Calculations on AcTeSe (P4/nmm) with LDA yield a unit-cell volume (Z = 2) of 175.3 Å³ and a volume per atom of 29.22 Å³.
With r2SCAN+D3(BJ), we obtain for thallium oxychloride (Pmmn) a unit-cell volume (6 atoms) of 126.1 Å³ and a volume per atom of 21.02 Å³.
Calculations on Zr6CN4O (C2) with r2SCAN yield a unit-cell volume of 294.5 Å³ and a number of atoms in the cell of 24.
Calculations on LaLiSb2 (I4/mmm) with r2SCAN yield a unit-cell volume (Z = 4) of 432.3 Å³ and a volume per atom of 27.02 Å³.
With PET-MAD-S 1.6+D3(BJ) (machine-learned potential), we obtain for SrIn2S4 (I422) a unit-cell volume (Z = 2) of 358.2 Å³ and a volume per atom of 25.59 Å³.
With r2SCAN, we obtain for Au2RhSr5 (C2/c) a unit-cell volume (32 atoms) of 1089 Å³.
Calculations on Ni2SmSi2 (I4/mmm) with r2SCAN yield a unit-cell volume (Z = 2) of 152.4 Å³.
With r2SCAN+rVV10, we obtain for SnBe2SiP4 (I-4) a unit-cell volume of 289.9 Å³, a number of formula units Z of 2 and a volume per atom of 18.12 Å³.
With PBEsol, we obtain for GeBi2Se2Te2 (I-4m2) a unit-cell volume (14 atoms) of 421.0 Å³ and a volume per atom of 30.07 Å³.
With r2SCANh, we obtain for Rh2GdSi2 (I4/mmm) a unit-cell volume of 163.1 Å³ and a number of formula units Z of 2.
Calculations on LaBr3 (Cmcm) with vdW-DF3-opt2 yield a unit-cell volume of 487.6 Å³ and a number of atoms in the cell of 16.
With r2SCAN, we obtain for Al2ScCNO (R-3m) a unit-cell volume (hexagonal axes, Z = 6) of 400.9 Å³.